Computed values

## hexagonal CoMn₃O₈ (P6₃mc), at 300 K
r²SCAN+U results
median free path (heat carriers): 110 nm
median speed (heat carriers): 4.1 km/s
median lifetime (heat carriers): 27 ps

## orthorhombic Ti₂VO₄ (Fdd2), at 300 K
r²SCAN+U results
median free path (heat carriers): 40 nm
median speed (heat carriers): 4.0 km/s
median lifetime (heat carriers): 8.8 ps

## trigonal Ba₂CaSe₃ (P3̄m1), at 600 K
r²SCAN+rVV10 results
median free path (heat carriers): 11 nm
median speed (heat carriers): 1.8 km/s
median lifetime (heat carriers): 6.0 ps

## monoclinic lanthanum pentaphosphide (LaP₅) (P2₁/m), at 300 K
r2SCAN results
median free path (heat carriers): 23 nm
median speed (heat carriers): 2.5 km/s
median lifetime (heat carriers): 8.5 ps

## cubic La₂Pd₂O₇ (Fd3̄m), at 600 K
r2SCAN results
median free path (heat carriers): 31 nm
median speed (heat carriers): 2.9 km/s
median lifetime (heat carriers): 7.2 ps

## apatite-type Sr₁₀(PO₄)₆S, at 300 K
r2SCAN results
median free path (heat carriers): 9.3 nm
median speed (heat carriers): 2.6 km/s

## La2WO6 (Pmn21), at 300 K
r2SCAN results
median free path (heat carriers): 23 nm
median speed (heat carriers): 2.0 km/s
median lifetime (heat carriers): 10 ps

## hexagonal Ba₂Mn₂Bi₂O (P6₃/mmc), at 300 K
r²SCAN+rVV10 results
median free path (heat carriers): 34 nm
median speed (heat carriers): 1.6 km/s
median lifetime (heat carriers): 25 ps

## cubic Zn₄Te₃Se (P4̄3m), at 300 K
r²SCAN+rVV10 results
median free path (heat carriers): 210 nm
median speed (heat carriers): 2.1 km/s
median lifetime (heat carriers): 110 ps

## cubic AuAl₅S₈ (F4̄3m), at 600 K
r2SCAN results
median free path (heat carriers): 3.0 nm
median speed (heat carriers): 2.6 km/s
median lifetime (heat carriers): 0.98 ps

## trigonal erbium oxyselenide (Er₂O₂Se) (P3̄m1), at 300 K
r2SCAN results
median free path (heat carriers): 43 nm
median speed (heat carriers): 2.3 km/s
median lifetime (heat carriers): 20 ps

## tetragonal Sr₂NiN₂ (I4/mmm), at 300 K
r2SCAN results
median free path (heat carriers): 28 nm
median speed (heat carriers): 2.4 km/s
median lifetime (heat carriers): 11 ps

## orthorhombic KP₄N₇ (Pnma), at 300 K
r2SCAN results
median free path (heat carriers): 46 nm
median speed (heat carriers): 4.0 km/s
median lifetime (heat carriers): 12 ps

## Lu7YO12 (I212121), at 300 K
r2SCAN results
median free path (heat carriers): 150 nm
median speed (heat carriers): 2.6 km/s
median lifetime (heat carriers): 52 ps

## beta-CsBiS₂, at 300 K
r²SCAN+rVV10 results
median free path (heat carriers): 6.5 nm
median speed (heat carriers): 1.3 km/s
median lifetime (heat carriers): 4.7 ps